DFT results

With PET-OMat-S (machine-learned potential), we obtain for Ta2CuAl in P4/mmm, tetragonal an elastic constant C44 of 106.4 GPa, a Poisson's ratio (Hill average) of 0.337, a longitudinal speed of sound in a polycrystal of 4.540 km/s, a transverse speed of sound in a polycrystal of 2.254 km/s and an elastic Debye temperature of 299.6 K.

Calculations on Na2MnIrO6 in R-3, rhombohedral with a learned potential, which relaxed it where DFT didn't yield a volume, as a learned potential alone relaxes it of 10.27 Å³ per atom, a formation energy, as a learned potential alone relaxes it of -1.332 eV per atom and an energy above rivals, as a learned potential alone relaxes it of 110 meV per atom.

Calculations on the (11-20) surface plane of YLuO3 in P63/mmc, hexagonal (slab thickness = 3.6 Å) with DFT (PBEsol) yield a surface ionization energy of 5.19 eV.

With r2SCAN meta-GGA, we obtain for Lu5(BO3)3(CO3)3 in P3 an energy of formation of -2.83 eV per atom.